TiFe2 (C14, P63/mmc, 12 atoms per cell) by measurement -> cell volume V 153.7 Å³